Calculated properties

We ran r2SCAN+rVV10 shifted to the HSE06 gap on Cs$_3$PaPu$_3$Se$_8$ (cesium protactinium plutonium selenide) (R$\bar{3}$m) and found that its theoretical absorption onset relative to the band gap is 0.00 eV, its photon energy at which the direct absorption coefficient reaches 10 μm⁻¹ is 2.07 eV, its direct-transition absorption coefficient α(589 nm) is 13 per μm and its theoretical maximum power conversion efficiency of a 0.5 μm thick solar cell from direct absorption is 21.6 %.
When BaY (P-3m1) is calculated with LDA, the theoretical E$_g$ is 0.00 eV.